{"compound": "Rb2Nd(NO3)5·4H2O", "space_group": "Cc", "method": "r2SCAN shifted to the HSE06 gap", "remark": "4f levels left out", "direct-transition absorption onset at α = 1 × 10⁴ cm⁻¹ [eV]": 5.83, "theoretical blueshift of the absorption onset from the bandgap [eV]": 0.19, "direct-transition absorption onset at α = 10 × 10⁴ cm⁻¹ [eV]": 6.51, "α at 589 nm (direct transitions only) [per μm]": 0.00, "photovoltaic efficiency limit of a 0.5 μm film from direct optical transitions [%]": 0.0}
{"compound": "KCuCm2Se4", "space_group": "Cmcm", "method": "r2SCAN+rVV10", "mean energy of filled Cm 5f states referenced to the top of the valence band [eV]": -3.09, "number of 4p electrons per selenium atom in filled states": 4.7, "normalized first moment of the occupied Se 4p projected density of states about the VBM [eV]": -2.61}
{"compound": "KHCO2 (potassium formate)", "space_group": "Cmcm", "method": "r²SCAN", "average Bader volume of K [Å³]": 19.5, "average Bader volume of H [Å³]": 6.6, "average Bader volume of C [Å³]": 6.7, "average Bader volume of O [Å³]": 17.8}
{"compound": "C3H8S2", "space_group": "P21/c", "method": "r2SCAN+rVV10", "formation energy [eV per atom]": -0.1}